{"formula": "K3HfS3", "sg": "C2/m, no. 12", "xc": "r2SCAN+rVV10", "electron occupation of the 3p subshell per potassium atom": 6.0, "occupied K 3p band center relative to the valence band maximum [eV]": -15.90, "electron occupation of the 5d subshell per hafnium atom": 3.0, "electron occupation of the 3p subshell per sulfur atom": 5.0, "occupied S 3p band center relative to the valence band maximum [eV]": -4.26}
{"formula": "Cu8Zn3Si", "sg": "P1", "xc": "r²SCAN", "electron occupation of the 3d subshell per copper atom": 9.8, "band center ε_3d − EF of occupied Cu states [eV]": -3.44, "electron occupation of the 3d subshell per zinc atom": 10, "band center ε_3d − EF of occupied Zn states [eV]": -7.85, "electron occupation of the 3p subshell per silicon atom": 3.6, "band center ε_3p − EF of occupied Si states [eV]": -4.57}
{"formula": "CrCoH", "sg": "Pmma", "xc": "r²SCAN", "electron occupation of the 3d subshell per chromium atom": 5.2, "band center ε_3d − EF of occupied Cr states [eV]": -2.45, "electron occupation of the 3d subshell per cobalt atom": 7.8, "band center ε_3d − EF of occupied Co states [eV]": -2.34, "electron occupation of the 1s subshell per hydrogen atom": 1.2, "band center ε_1s − EF of occupied H states [eV]": -8.06}
{"formula": "C13H19NO6", "sg": "P21", "xc": "r2SCAN+rVV10", "electron occupation of the 2p subshell per nitrogen atom": 3.3, "occupied N 2p band center relative to the valence band maximum [eV]": -4.48}
{"formula": "MgPt2Al5", "sg": "Immm, no. 71", "xc": "r²SCAN", "electron occupation of the 5d subshell per platinum atom": 9.1, "band center ε_5d − EF of occupied Pt states [eV]": -4.54, "electron occupation of the 3p subshell per aluminum atom": 2.3, "band center ε_3p − EF of occupied Al states [eV]": -4.13}
{"formula": "Ca4AuZn3", "sg": "Pmm2", "xc": "r²SCAN", "electron occupation of the 5d subshell per gold atom": 9.8, "band center ε_5d − EF of occupied Au states [eV]": -4.93, "electron occupation of the 3d subshell per zinc atom": 10, "band center ε_3d − EF of occupied Zn states [eV]": -7.41}
{"formula": "Zr2CuSi", "sg": "P21/m, no. 11", "xc": "r²SCAN", "electron occupation of the 4d subshell per zirconium atom": 3.1, "band center ε_4d − EF of occupied Zr states [eV]": -1.68, "electron occupation of the 3d subshell per copper atom": 9.6, "band center ε_3d − EF of occupied Cu states [eV]": -3.63, "electron occupation of the 3p subshell per silicon atom": 3.2, "band center ε_3p − EF of occupied Si states [eV]": -2.76}
{"formula": "Mg6Ag10Zn", "sg": "P-31m, no. 162", "xc": "r²SCAN", "electron occupation of the 4d subshell per silver atom": 9.9, "band center ε_4d − EF of occupied Ag states [eV]": -5.16, "electron occupation of the 3d subshell per zinc atom": 10, "band center ε_3d − EF of occupied Zn states [eV]": -7.40}